When RuSSe (#31) is calculated with r²SCAN, the EFG tensor eigenvalue Vzz for S is 13.3 ×10²¹ V/m², the asymmetry parameter of the electric field gradient at S is 0.22, the absolute value of the nuclear quadrupole coupling constant of sulfur is 22.2 MHz and the highest S NQR frequency is 11.2 MHz.
When MoS8Ta4 (#194) is calculated with r²SCAN, the EFG tensor eigenvalue Vzz for Mo is -2.37 ×10²¹ V/m², the asymmetry parameter of the electric field gradient at Mo is 0.13, the absolute value of the nuclear quadrupole coupling constant of molybdenum is 1.26 MHz and the highest Mo NQR frequency is 0.376 MHz.
We ran r²SCAN on InLuRh (#62) and found that its EFG tensor eigenvalue Vzz for In is -10.4 ×10²¹ V/m², its asymmetry parameter of the electric field gradient at In is 0.36, its absolute value of the nuclear quadrupole coupling constant of indium is 195 MHz and its highest In NQR frequency is 32.1 MHz.
We ran r²SCAN+rVV10 on Ge3SbTe6 (#11) and found that its EFG tensor eigenvalue Vzz for Sb is -8.29 ×10²¹ V/m², its asymmetry parameter of the electric field gradient at Sb is 0.61, its absolute value of the nuclear quadrupole coupling constant of antimony is 109 MHz and its highest Sb NQR frequency is 30.7 MHz.
When Rh2Sb4Sr3 (#12) is calculated with r²SCAN+rVV10, the EFG tensor eigenvalue Vzz for Rh is 2.35 ×10²¹ V/m² and the asymmetry parameter of the electric field gradient at Rh is 0.17.
When Cs3LaSb2O6 (P-3m1) is calculated with r²SCAN, the EFG tensor eigenvalue Vzz for La is 0.51 ×10²¹ V/m², the asymmetry parameter of the electric field gradient at La is 0.00, the absolute value of the nuclear quadrupole coupling constant of lanthanum is 2.52 MHz, the highest La NQR frequency is 0.540 MHz, the EFG tensor eigenvalue Vzz for Sb is -29.2 ×10²¹ V/m² and the asymmetry parameter of the electric field gradient at Sb is 0.00.
We ran r²SCAN on FeHf2Nb (#123) and found that its EFG tensor eigenvalue Vzz for Hf is 2.36 ×10²¹ V/m², its asymmetry parameter of the electric field gradient at Hf is 0.00, its absolute value of the nuclear quadrupole coupling constant of hafnium is 192 MHz, its highest Hf NQR frequency is 41.2 MHz, its EFG tensor eigenvalue Vzz for Nb is -0.15 ×10²¹ V/m² and its asymmetry parameter of the electric field gradient at Nb is 0.00.
When SrNiSi3 (I4mm) is calculated with r²SCAN, the EFG tensor eigenvalue Vzz for Sr is 2.48 ×10²¹ V/m², the asymmetry parameter of the electric field gradient at Sr is 0.00, the absolute value of the nuclear quadrupole coupling constant of strontium is 18.3 MHz, the highest Sr NQR frequency is 3.05 MHz, the EFG tensor eigenvalue Vzz for Ni is -1.69 ×10²¹ V/m² and the asymmetry parameter of the electric field gradient at Ni is 0.00.
We ran r²SCAN on GaIn4Zr5 (#123) and found that its EFG tensor eigenvalue Vzz for Ga is -9.68 ×10²¹ V/m², its asymmetry parameter of the electric field gradient at Ga is 0.00, its absolute value of the nuclear quadrupole coupling constant of gallium is 40.0 MHz and its highest Ga NQR frequency is 20.0 MHz.
We ran r²SCAN on CoGaIrY2 (#44) and found that its EFG tensor eigenvalue Vzz for Ga is 8.52 ×10²¹ V/m², its asymmetry parameter of the electric field gradient at Ga is 0.93, its absolute value of the nuclear quadrupole coupling constant of gallium is 35.2 MHz and its highest Ga NQR frequency is 20.0 MHz.
We ran r²SCAN on CoPtRh2 (#123) and found that its EFG tensor eigenvalue Vzz for Co is 4.35 ×10²¹ V/m², its asymmetry parameter of the electric field gradient at Co is 0.00, its absolute value of the nuclear quadrupole coupling constant of cobalt is 44.2 MHz, its highest Co NQR frequency is 9.48 MHz and its EFG tensor eigenvalue Vzz for Rh is 1.15 ×10²¹ V/m².
We ran r²SCAN on Na3Np2S6Sc (#12) and found that its EFG tensor eigenvalue Vzz for Sc is -0.24 ×10²¹ V/m², its asymmetry parameter of the electric field gradient at Sc is 0.10, its absolute value of the nuclear quadrupole coupling constant of scandium is 1.30 MHz and its highest Sc NQR frequency is 0.279 MHz.
We ran r²SCAN on C4OZr8 (#115) and found that its EFG tensor eigenvalue Vzz for O is 0.68 ×10²¹ V/m², its asymmetry parameter of the electric field gradient at O is 0.00, its absolute value of the nuclear quadrupole coupling constant of oxygen is 0.423 MHz and its highest O NQR frequency is 0.127 MHz.
When AuTiV2 (#40) is calculated with r²SCAN, the EFG tensor eigenvalue Vzz for Ti is 1.18 ×10²¹ V/m², the asymmetry parameter of the electric field gradient at Ti is 0.49, the absolute value of the nuclear quadrupole coupling constant of titanium is 7.07 MHz and the highest Ti NQR frequency is 1.48 MHz.
When Ca3Ga3PtSn2 (#189) is calculated with r²SCAN, the EFG tensor eigenvalue Vzz for Ca is -0.84 ×10²¹ V/m², the asymmetry parameter of the electric field gradient at Ca is 0.84, the absolute value of the nuclear quadrupole coupling constant of calcium is 0.826 MHz, the highest Ca NQR frequency is 0.164 MHz, the EFG tensor eigenvalue Vzz for Ga is -6.10 ×10²¹ V/m² and the asymmetry parameter of the electric field gradient at Ga is 0.12.
We ran r²SCAN on CeLiOTe (#129) and found that its EFG tensor eigenvalue Vzz for Li is -0.043 ×10²¹ V/m², its asymmetry parameter of the electric field gradient at Li is 0.05, its absolute value of the nuclear quadrupole coupling constant of lithium is 0.042 MHz, its highest Li NQR frequency is 0.021 MHz, its EFG tensor eigenvalue Vzz for O is -0.31 ×10²¹ V/m² and its asymmetry parameter of the electric field gradient at O is 0.74.
When MnRh6SiAs3 (P-6m2) is calculated with r²SCAN, the EFG tensor eigenvalue Vzz for Mn is -0.41 ×10²¹ V/m², the asymmetry parameter of the electric field gradient at Mn is 0.00, the absolute value of the nuclear quadrupole coupling constant of manganese is 3.25 MHz, the highest Mn NQR frequency is 0.975 MHz, the EFG tensor eigenvalue Vzz for Si is -0.36 ×10²¹ V/m² and the asymmetry parameter of the electric field gradient at Si is 0.00.
We ran r²SCAN+rVV10 on C13H19ClO3 (#4) and found that its EFG tensor eigenvalue Vzz for Cl is 34.4 ×10²¹ V/m², its asymmetry parameter of the electric field gradient at Cl is 0.03, its absolute value of the nuclear quadrupole coupling constant of chlorine is 67.9 MHz and its highest Cl NQR frequency is 33.9 MHz.
We ran r²SCAN+U+rVV10 on Br5MnPbRb (#15) and found that its EFG tensor eigenvalue Vzz for Rb is 3.95 ×10²¹ V/m², its asymmetry parameter of the electric field gradient at Rb is 0.22, its absolute value of the nuclear quadrupole coupling constant of rubidium is 12.8 MHz, its highest Rb NQR frequency is 6.43 MHz, its EFG tensor eigenvalue Vzz for Pb is -20.8 ×10²¹ V/m² and its asymmetry parameter of the electric field gradient at Pb is 0.13.
When Li2MgS4Sb (#74) is calculated with r²SCAN, the EFG tensor eigenvalue Vzz for Mg is 0.38 ×10²¹ V/m², the asymmetry parameter of the electric field gradient at Mg is 0.25, the absolute value of the nuclear quadrupole coupling constant of magnesium is 1.84 MHz, the highest Mg NQR frequency is 0.545 MHz, the EFG tensor eigenvalue Vzz for Sb is -8.91 ×10²¹ V/m² and the asymmetry parameter of the electric field gradient at Sb is 0.33.
When GaIrLa (#194) is calculated with r²SCAN, the EFG tensor eigenvalue Vzz for La is -12.6 ×10²¹ V/m², the asymmetry parameter of the electric field gradient at La is 0.00, the absolute value of the nuclear quadrupole coupling constant of lanthanum is 62.7 MHz, the highest La NQR frequency is 13.4 MHz, the EFG tensor eigenvalue Vzz for Ga is 16.0 ×10²¹ V/m² and the asymmetry parameter of the electric field gradient at Ga is 0.00.
We ran r²SCAN+rVV10 on C22H18CoN2O10 (#2) and found that its EFG tensor eigenvalue Vzz for N is -6.80 ×10²¹ V/m², its asymmetry parameter of the electric field gradient at N is 0.19, its absolute value of the nuclear quadrupole coupling constant of nitrogen is 3.36 MHz, its highest N NQR frequency is 2.68 MHz, its EFG tensor eigenvalue Vzz for Co is -16.3 ×10²¹ V/m² and its asymmetry parameter of the electric field gradient at Co is 0.18.
When NaCo(SO4)2 (C2/m) is calculated with r²SCAN+U, the EFG tensor eigenvalue Vzz for Na is -1.00 ×10²¹ V/m², the asymmetry parameter of the electric field gradient at Na is 0.58, the absolute value of the nuclear quadrupole coupling constant of sodium is 2.52 MHz, the highest Na NQR frequency is 1.33 MHz, the EFG tensor eigenvalue Vzz for Co is -19.3 ×10²¹ V/m² and the asymmetry parameter of the electric field gradient at Co is 0.15.
We ran r²SCAN on AgAl2LaSi (#107) and found that its EFG tensor eigenvalue Vzz for Al is 1.88 ×10²¹ V/m², its asymmetry parameter of the electric field gradient at Al is 0.68, its absolute value of the nuclear quadrupole coupling constant of aluminum is 6.67 MHz, its highest Al NQR frequency is 1.86 MHz, its EFG tensor eigenvalue Vzz for Si is -0.46 ×10²¹ V/m² and its asymmetry parameter of the electric field gradient at Si is 0.00.